DFT results

boron trifluoride in P63/m / r²SCAN+rVV10 / cell volume 96.24 Å³ / number of formula units Z 2
Co2Sc3Mg in P4/mmm / hybrid DFT (HSE06) / cell volume (Z = 1) 113.7 Å³ / volume per atom 18.94 Å³
InTl3S2 in C2/m / r²SCAN+rVV10 / cell volume 685.9 Å³ / number of formula units Z 4 / volume per atom 28.58 Å³
FeRu3Zn12 in Amm2 / DFT (PBEsol) / cell volume (32 atoms) 420.4 Å³ / volume per atom 13.14 Å³
RuMnAgBr6 in P312 / r²SCAN+U+rVV10 / cell volume 232.8 Å³ / number of formula units Z 1 / volume per atom 25.87 Å³
Bi2Na5Rb in P3m1 / r²SCAN+rVV10 / cell volume 272.4 Å³ / number of formula units Z 1
BiInO2 in P63/mmc / DFT (PBE) / cell volume 158.1 Å³ / number of atoms in the cell 8
AuMgCsS2 in Cmme / DFT (r2SCAN) / cell volume (Z = 4) 548.4 Å³
rock-salt cadmium sulfide / WC / cell volume (8 atoms) 157.1 Å³
rutile NbO2 in P42/mnm / MACE-MPA-0 (machine-learned potential) / cell volume (6 atoms) 73.36 Å³
GaZn6Ag in R-3 / DFT (r2SCAN) / cell volume (hexagonal axes, 24 atoms) 363.8 Å³
BaSiN2 in I-42d / WC / cell volume (16 atoms) 230.4 Å³ / volume per atom 14.40 Å³